DFT results

In the lab, MgSe (rock salt, Fm-3m) shows a standard entropy of 62.76 J/(mol K) (298 K). Calculations on wurtzite MgSe with PBEsol, harmonic yield a ratio of upper to lower edge frequency of the lowest phonon band gap (PBEsol, 1 if no gap) of 1.574, a PBEsol zero-point energy of 34.4 meV per atom and a PBEsol vibrational entropy S_vib at 298 K of 66.8 J/(mol K).
Calculations on AgSbSe (Pmn21) with PBEsol, harmonic yield a ratio of upper to lower edge frequency of the lowest phonon band gap (PBEsol, 1 if no gap) of 1.06, a PBEsol zero-point energy of 20.3 meV per atom and a PBEsol vibrational entropy S_vib at 298 K of 136.2 J/(mol K).
With PBEsol, harmonic, we obtain for WIr (P2/m) a ratio of upper to lower edge frequency of the lowest phonon band gap (PBEsol, 1 if no gap) of 1, a PBEsol zero-point energy of 27.9 meV per atom and a PBEsol vibrational entropy S_vib at 298 K of 69.2 J/(mol K).
With PBEsol, harmonic, we obtain for BaPr2Cu2 (Cmmm) (element: Ba) a ratio of upper to lower edge frequency of the lowest phonon band gap (PBEsol, 1 if no gap) of 1, a PBEsol zero-point energy of 17.0 meV per atom, a PBEsol vibrational entropy S_vib at 298 K of 243.0 J/(mol K), a Ba-projected mean phonon frequency from PBEsol of 53 1/cm, an average force constant of the Ba atoms from DFT-PBEsol of 26 N/m and a PBEsol rms displacement of Ba along one axis at 0 K of 0.0518 Å.
With PBEsol, harmonic, we obtain for elpasolite Cs2NaBiF6 (element: F) a ratio of upper to lower edge frequency of the lowest phonon band gap (PBEsol, 1 if no gap) of 1.23, a PBEsol zero-point energy of 28.0 meV per atom, a PBEsol vibrational entropy S_vib at 298 K of 404 J/(mol K), a F-projected mean phonon frequency from PBEsol of 183 1/cm, an average force constant of the F atoms from DFT-PBEsol of 55 N/m and a PBEsol rms displacement of F along one axis at 0 K of 0.0867 Å.
Calculations on Mg2Nb2O7 (C2/m) with PBEsol, harmonic yield a ratio of upper to lower edge frequency of the lowest phonon band gap (PBEsol, 1 if no gap) of 1.25, a PBEsol zero-point energy of 67.6 meV per atom and a PBEsol vibrational entropy S_vib at 298 K of 230 J/(mol K).
When TaN (phase not stated) is measured, the standard entropy is 42.677 J/(mol K) (298 K). With PBEsol, harmonic, we obtain for epsilon-TaN (P-62m) a ratio of upper to lower edge frequency of the lowest phonon band gap (PBEsol, 1 if no gap) of 2.18, a PBEsol zero-point energy of 74.6 meV per atom and a PBEsol vibrational entropy S_vib at 298 K of 36.0 J/(mol K).
Calculations on Sc3Ga5O12 (Ia-3d) with PBEsol, harmonic yield a ratio of upper to lower edge frequency of the lowest phonon band gap (PBEsol, 1 if no gap) of 1.02, a PBEsol zero-point energy of 67.7 meV per atom and a PBEsol vibrational entropy S_vib at 298 K of 370 J/(mol K).
With PBEsol, harmonic, we obtain for Sc2InSe (P63/mmc) a ratio of upper to lower edge frequency of the lowest phonon band gap (PBEsol, 1 if no gap) of 1.07, a PBEsol zero-point energy of 30.2 meV per atom and a PBEsol vibrational entropy S_vib at 298 K of 144.4 J/(mol K).
With PBEsol, harmonic, we obtain for La4O (Pm-3m) a ratio of upper to lower edge frequency of the lowest phonon band gap (PBEsol, 1 if no gap) of 1.72, a PBEsol zero-point energy of 23.0 meV per atom and a PBEsol vibrational entropy S_vib at 298 K of 219.5 J/(mol K).
Calculations on VBO4 (P3121) (element: V) with PBEsol, harmonic yield a ratio of upper to lower edge frequency of the lowest phonon band gap (PBEsol, 1 if no gap) of 1.39, a PBEsol zero-point energy of 97.1 meV per atom, a PBEsol vibrational entropy S_vib at 298 K of 91.2 J/(mol K), a V-projected mean phonon frequency from PBEsol of 427 1/cm, an average force constant of the V atoms from DFT-PBEsol of 811 N/m and a PBEsol rms displacement of V along one axis at 0 K of 0.0393 Å.
With PBEsol, harmonic, we obtain for ordered HgTe0.25Se0.5S0.25 (I-42m) a ratio of upper to lower edge frequency of the lowest phonon band gap (PBEsol, 1 if no gap) of 1.21, a PBEsol zero-point energy of 20.0 meV per atom and a PBEsol vibrational entropy S_vib at 298 K of 99.2 J/(mol K).
With PBEsol, harmonic, we obtain for KAu5 (P6/mmm) (element: Au) a ratio of upper to lower edge frequency of the lowest phonon band gap (PBEsol, 1 if no gap) of 1, a PBEsol zero-point energy of 18.2 meV per atom, a PBEsol vibrational entropy S_vib at 298 K of 279.0 J/(mol K), an Au-projected mean phonon frequency from PBEsol of 92 1/cm, an average force constant of the Au atoms from DFT-PBEsol of 120 N/m and a PBEsol rms displacement of Au along one axis at 0 K of 0.0341 Å.
With PBEsol, harmonic, we obtain for CsCl-type YCu a ratio of upper to lower edge frequency of the lowest phonon band gap (PBEsol, 1 if no gap) of 1, a PBEsol zero-point energy of 20.5 meV per atom and a PBEsol vibrational entropy S_vib at 298 K of 85.2 J/(mol K).
With PBEsol, harmonic, we obtain for Ag2TiO3 (C2/c) a ratio of upper to lower edge frequency of the lowest phonon band gap (PBEsol, 1 if no gap) of 1, a PBEsol zero-point energy of 51.4 meV per atom and a PBEsol vibrational entropy S_vib at 298 K of 173.4 J/(mol K).
Calculations on cubic MgO2 with PBEsol, harmonic yield a ratio of upper to lower edge frequency of the lowest phonon band gap (PBEsol, 1 if no gap) of 1.54, a PBEsol zero-point energy of 77.0 meV per atom, a PBEsol vibrational entropy S_vib at 298 K of 43.2 J/(mol K) and a PBEsol harmonic phonon heat capacity per unit volume at 298 K of 3.16 MJ/(m³·K).